DFT results

1. F1 In1 Na2 O2 (Pmmn, no. 59): r2SCAN meta-GGA volume per atom 12.2 Å³ per atom
2. Co3 Si1 Y2 (P6₃/mmc, no. 194): r2SCAN meta-GGA average net Bader charge per Y atom 1.50 e, average net Bader charge per Co atom -0.63 e, average net Bader charge per Si atom -1.10 e
3. Fe6ZrGe4 (R-3m), (0001) surface, 6.6 Å film: PBEsol+DMFT (remark: not the ground state) largest local d moment surviving at long times in the paramagnet 1.941 μ_B, highest instantaneous on-site magnetic moment of the d electrons 2.437 μ_B, quasiparticle mass enhancement 4.490
4. CoCu2Al3 (P3m1), (11-20) surface, 8.2 Å film: vdW-DF-cx D(E) averaged from about 0.2 eV below to about 0.2 eV above E_F 0.607 states/eV per atom, spin polarization P close to the Fermi level -22.12 %, largest local spin magnetic moment μ_spin 1.074 μ_B
5. CuFe2O4 (P4122): r2SCAN+U E_above_hull 32 meV atom⁻¹, density ρ 5.37 g/cc; vs experimental value: CuFe2O4 (tetragonal spinel, I41/amd): density = 5.389 g/cm³ (powder, 298 K, X-ray diffraction)
6. Cr7TiO12 (P1): r2SCAN+U net magnetization 0.10 Bohr magnetons per atom
7. Hf1 Se3 (P2₁/m, no. 11), p-type carriers: HSE06 with spin–orbit coupling 900 K Seebeck coefficient when doped to 1e+18 carriers per cubic centimeter -75 μV/K, 900 K Seebeck coefficient when doped to 1e+19 carriers per cubic centimeter 400 μV/K, 900 K Seebeck coefficient when doped to 1e+20 carriers per cubic centimeter 250 μV/K, 900 K Seebeck coefficient when doped to 1e+21 carriers per cubic centimeter 102 μV/K
8. VNi9Al2 (P4/mmm): r2SCAN meta-GGA density ρ 8.04 g/cc, ΔE vs. competing phases -2 meV atom⁻¹, atomisation energy per atom 4.85 eV atom⁻¹, density of states at the Fermi level 0.50 per eV per atom
9. Cd1 Ge1 K2 O4 (I4̄, no. 82), (100) surface plane, 11.8 Å film: vdW-DF2 (remark: doubtful: it includes the strain energy of another functional's geometry) surface energy γ 0.58 J/m²
10. Ho(CH3ON)2(HCO2)3 (C2): r2SCAN meta-GGA wavenumber ν̃ of the most intense IR line 1708 cm^-1, band strength A of the most intense IR absorption 1696 km/mol, IR intensity summed over all modes 13858 km/mol, highest LO frequency of the IR-active modes 3560 cm^-1
11. Ba2 Ge1 S4 (Pnma, no. 62): r2SCAN+rVV10 rms vibrational amplitude of S in the a direction at 298 K 0.125 Å, root-mean-square displacement of sulfur atoms along b at 298 K 0.144 Å, root mean square atomic displacement (S, ∥ c, 298 K) 0.154 Å
12. Al6 Co1 Ir2 Nb1 Ti2 (Amm2, no. 38): SevenNet-l3i5 (machine-learned potential) (remark: doubtful: it relaxed to a cell whose proportions differ from the given one's by over 8%) volume per atom 14.8 Å³ per atom